Compound & Symmetry & Case & Theory & Remark & Result \\
\hline
monoclinic chromium antimony triselenide (CrSbSe$_{3}$) & P2$_{1}$/m & temp. 600 K & r2SCAN+rVV10 & - & lattice thermal conductivity within one 100 nm grain (a) 1.7 W/(m K); lattice thermal conductivity within one 100 nm grain (b) 3.1 W/(m K); lattice thermal conductivity within one 100 nm grain (c) 0.31 W/(m K) \\
trigonal ScZrN & P3m1 & - & HSE & - & lowest optical phonon at the zone centre (negative if imaginary) 192.4 cm⁻¹ \\
orthorhombic LiVPO$_{4}$ & Cmcm & - & r2SCAN+U & - & magnetic moment 0.00 μB/atom \\
tetragonal CuMg$_{2}$GaSe$_{4}$ & I$\bar{4}$ & - & r²SCAN & - & volume 24.0 Å³/atom \\
monoclinic Ba$_{2}$InGa$_{2}$As$_{4}$ & C2/m & - & r2SCAN+rVV10 & - & elastic constant (C11) 66.1 GPa; elastic constant (C12) 44.7 GPa; elastic constant (C13) 27.9 GPa; elastic constant (C22) 75.0 GPa; elastic constant (C23) 34.7 GPa; elastic constant (C33) 83.3 GPa \\
rhombohedral ScNaO$_{2}$ & R$\bar{3}$m & - & GGA-PBEsol & - & calculated band gap 1.90 eV \\
triclinic Au$_{2}$SeBr$_{3}$ & P$\bar{1}$ & - & r2SCAN+rVV10 & - & electron mass (at 10° from [011]) 0.23 m_e; electron mass (at 15° from [1−11]) 0.90 m_e; electron mass (at 9° from [110]) 9.9 m_e \\
trigonal SrMg$_{2}$FeH$_{8}$ & P$\bar{3}$m1 & - & r²SCAN & - & bulk modulus 57 GPa \\
Bi$_{2}$TeO$_{6}$(010)/cubic ZnS(100) heterointerface & - & - & r2SCAN+rVV10 with HSE06 band edges & - & valence offset (film less substrate) -1.71 eV; conduction offset (film less substrate) -2.15 eV \\
monoclinic LiNpF$_{4}$ & C2/c & - & r2SCAN+U & - & volume 13.5 Å³/atom \\
inverse spinel zinc orthostannate & P4$_{1}$22 & oxygen interstitial (O$_\text{i}$), at the chemical potential limit most favorable to the defect & r2SCAN with HSE06 band edges & further charges may be stable & formation energy with Fermi level at valence band top (charge +1) 2.13 eV; formation energy with Fermi level at valence band top (charge 0) 3.22 eV; formation energy with Fermi level at valence band top (charge -1) 6.25 eV; formation energy with Fermi level at valence band top (charge -2) 9.23 eV \\
In2GeS4 & C2/m & - & r²SCAN & - & bulk over shear modulus 2.07; longitudinal sound speed 4.58 km/s; transverse sound speed 2.48 km/s; mean sound speed 2.77 km/s; Debye temperature 293 K; minimum lattice thermal conductivity 0.67 W/(m K) \\
PBr7 & Pnma & - & r2SCAN+rVV10 shifted to the HSE06 gap & - & calculated onset above band gap 0.06 eV; onset of direct absorption at 10 per μm 2.64 eV; direct absorption at 589 nm 0.00 per μm; efficiency of an ideal solar cell 0.5 μm thick by direct absorption 12.7 % \\
antiperovskite Ca3TlN & - & - & r²SCAN & metallic, and in good metals electrons carry most of the heat & bulk over shear modulus 1.40; longitudinal sound speed 4.68 km/s; transverse sound speed 2.83 km/s; mean sound speed 3.13 km/s; Debye temperature 324 K; minimum lattice thermal conductivity 0.70 W/(m K) \\
orthorhombic platinum tetrafluoride (PtF$_{4}$) & Fdd2 & interstitial lithium (Li$_\text{i}$) & r2SCAN with HSE06 band edges & - & zero phonon line (hole capture at charge 0) 2.32 eV; relaxation energy (hole capture at charge 0) 0.30 eV; mean phonon energy (hole capture at charge 0) 57 meV; lower bound on the Huang Rhys factor (hole capture at charge 0) 5.3; classical barrier to nonradiative capture (hole capture at charge 0) 3.34 eV; emission peak if radiative (hole capture at charge 0) 2.01 eV \\
ScAsO3 & R-3 & - & r²SCAN & - & density 3.65 g/cm³; energy above competing phases 42 meV/atom; cohesive energy 5.58 eV/atom \\